DFT results

Mn8N (No. 139) | r²SCAN | perceptual lightness L*: 71 | CIELAB a* (+ red, − green): 0.00 | yellowness (b*): 5 | colour coordinate C* (CIELAB): 5
Ba2CaAg3Sb4 (P-4m2) | r2SCAN+rVV10 | perceptual lightness L*: 68 | CIELAB a* (+ red, − green): -2 | yellowness (b*): -6 | colour coordinate C* (CIELAB): 6
CuAgAl (I4mm) | r²SCAN | perceptual lightness L*: 80 | CIELAB a* (+ red, − green): 5 | yellowness (b*): 1 | colour coordinate C* (CIELAB): 5
KSn2I6 (No. 12) | r2SCAN+rVV10 | perceptual lightness L*: 46 | CIELAB a* (+ red, − green): 11 | yellowness (b*): 2 | colour coordinate C* (CIELAB): 11
SrScCu2 (No. 123) | r²SCAN | perceptual lightness L*: 73 | CIELAB a* (+ red, − green): -2 | yellowness (b*): 8 | colour coordinate C* (CIELAB): 8
Gd3Sn7 (No. 65) | r²SCAN | perceptual lightness L*: 83 | CIELAB a* (+ red, − green): 1 | yellowness (b*): -1 | colour coordinate C* (CIELAB): 1
Pd4Pt5Zn2 (No. 12) | r²SCAN | perceptual lightness L*: 85 | CIELAB a* (+ red, − green): 1 | yellowness (b*): 4 | colour coordinate C* (CIELAB): 4
Hf3GeB (No. 63) | r²SCAN | perceptual lightness L*: 75 | CIELAB a* (+ red, − green): 0.00 | yellowness (b*): 10 | colour coordinate C* (CIELAB): 10
ZrMo3 (P4/mmm) | r²SCAN | perceptual lightness L*: 81 | CIELAB a* (+ red, − green): 4 | yellowness (b*): 2 | colour coordinate C* (CIELAB): 5
Mg6InBi (No. 123) | r²SCAN | perceptual lightness L*: 90 | CIELAB a* (+ red, − green): -2 | yellowness (b*): -1 | colour coordinate C* (CIELAB): 2
Ni5PdSbTe2 (No. 107) | r²SCAN | perceptual lightness L*: 76 | CIELAB a* (+ red, − green): 5 | yellowness (b*): 12 | colour coordinate C* (CIELAB): 13
HfIrPdAl (F-43m) | r²SCAN | perceptual lightness L*: 69 | CIELAB a* (+ red, − green): 8 | yellowness (b*): 7 | colour coordinate C* (CIELAB): 10
Sn2BiAs (No. 166) | r2SCAN+rVV10 | perceptual lightness L*: 94 | CIELAB a* (+ red, − green): 0.00 | yellowness (b*): 1 | colour coordinate C* (CIELAB): 1
LaIrPtSn2 (No. 129) | r²SCAN | perceptual lightness L*: 73 | CIELAB a* (+ red, − green): 3 | yellowness (b*): 6 | colour coordinate C* (CIELAB): 7
HoMo3B7 (No. 62) | r²SCAN | perceptual lightness L*: 77 | CIELAB a* (+ red, − green): 1 | yellowness (b*): 1 | colour coordinate C* (CIELAB): 2
Ca2Rh2Ge (No. 15) | r²SCAN | perceptual lightness L*: 77 | CIELAB a* (+ red, − green): -1 | yellowness (b*): 1 | colour coordinate C* (CIELAB): 2